Formula & Space group & expt. & Functional & Result \\
\hline
spinel Hf$_{3}$N$_{4}$ & - & Hf3N4 (cubic (c-Hf3N4), I-43d): density 13.06 g/cm³ & r2SCAN & formation energy relative to the convex hull 17 meV/atom; atomization energy per atom 7.32 eV/atom; mass density 10.63 g/cm^3; ΔE$_{f}$ with SOC -1.854 eV/atom \\
CaBi$_{2}$O$_{4}$ & Fdd2 & - & r2SCAN & formation energy relative to the convex hull 135 meV/atom; atomization energy per atom 4.31 eV/atom; mass density 7.49 g/cm^3; ΔE$_{f}$ with SOC -1.620 eV/atom \\
CuPtWO$_{6}$ & Pc & - & r2SCAN+U & formation energy relative to the convex hull 70 meV/atom; mass density 9.09 g/cm^3 \\
RbCoRhSe3 & P21/m & - & r2SCAN & formation energy relative to the convex hull 5 meV/atom; atomization energy per atom 3.78 eV/atom; mass density 5.53 g/cm^3 \\
Ca$_{2}$SnTe$_{4}$ & Pnma & - & r2SCAN+rVV10 & formation energy relative to the convex hull 62 meV/atom; atomization energy per atom 3.68 eV/atom; mass density 4.52 g/cm^3; ΔE$_{f}$ with SOC -1.117 eV/atom \\
Cs$_{2}$B$_{12}$Cl$_{12}$ & Fm$\bar{3}$ & - & r2SCAN+rVV10 & formation energy relative to the convex hull 0.0 meV/atom; atomization energy per atom 4.69 eV/atom; mass density 2.18 g/cm^3 \\
C13H10IN3O7 & P-1 & - & r2SCAN+rVV10 & formation energy relative to the convex hull 399 meV/atom; atomization energy per atom 4.93 eV/atom; mass density 2.03 g/cm^3; ΔE$_{f}$ with SOC -0.239 eV/atom \\
Li$_{2}$NiO$_{3}$ & C2/m & - & r2SCAN+U & formation energy relative to the convex hull 0.0 meV/atom; mass density 4.24 g/cm^3 \\
X1-Gd$_{2}$SiO$_{5}$ & - & density 6.71 g/cm³ (298 K, Ce-activated) & r2SCAN & formation energy relative to the convex hull 0.0 meV/atom; atomization energy per atom 6.93 eV/atom; mass density 6.77 g/cm^3 \\
Li$_{2}$MnNpCl$_{8}$ & P2/m & - & r2SCAN+U & formation energy relative to the convex hull 29 meV/atom; mass density 3.36 g/cm^3 \\
Rb3GaO3 & C2/m & - & r2SCAN & formation energy relative to the convex hull 0.0 meV/atom; atomization energy per atom 3.66 eV/atom; mass density 4.44 g/cm^3 \\
Rb$_{3}$NaPbO$_{4}$ & P2$_{1}$/c & - & r2SCAN & formation energy relative to the convex hull 0.0 meV/atom; atomization energy per atom 3.33 eV/atom; mass density 4.84 g/cm^3; ΔE$_{f}$ with SOC -1.369 eV/atom \\